Simulation summary

AgSrP (#194) / PET-OMAD-S+D3(BJ) (machine-learned potential) / unit cell volume (Z = 2): 128.2 Å³
InAgSe2 (#123) / PBEsol / unit cell volume (4 atoms): 86.89 Å³ / volume per atom: 21.72 Å³
Pb2CsBr5 (#65) / r2SCAN+rVV10 / unit cell volume: 612.6 Å³ / number of atoms in the cell: 16 / volume per atom: 38.29 Å³
MoTi (#227) / PET-OMat-S (machine-learned potential) / unit cell volume (16 atoms): 256.1 Å³
rock-salt LaSb (#225) / r2SCAN+rVV10 / unit cell volume: 278.7 Å³ / number of formula units Z: 4
LiZn2InSe4 (Pmn21) / HSE06 / unit cell volume (16 atoms): 393.9 Å³
Co8Mn9B2 (#65) / PBE / unit cell volume (Z = 2): 415.7 Å³
Sn3Th4 (#220) / PBE / unit cell volume (Z = 4): 873.6 Å³
LaPS (P21/m) / r2SCAN+rVV10 / unit cell volume (12 atoms): 277.0 Å³
Ba3O14 (#12) / r2SCAN+rVV10 / unit cell volume (Z = 2): 508.6 Å³
BiPt2Y2Sb (#160) / PBE / unit cell volume (hexagonal axes, 18 atoms): 447.3 Å³ / volume per atom: 24.85 Å³
Hg2CdTe3 (#5) / PET-OMat-S (machine-learned potential) / unit cell volume (12 atoms): 405.2 Å³
Cu2CdSiTe4 (Ama2) / r2SCAN / unit cell volume (32 atoms): 899.7 Å³
Ga2AlV2 (#1) / PBEsol / unit cell volume (Z = 1): 71.34 Å³
HfRuPtGa (I-4m2) / r2SCAN / unit cell volume: 125.4 Å³ / number of formula units Z: 2 / volume per atom: 15.67 Å³
PbPd7Sb2 (#69) / PBEsol (remark: doubtful: it relaxed to a cell whose proportions differ from the given one's by over 8%) / unit cell volume (40 atoms): 714.5 Å³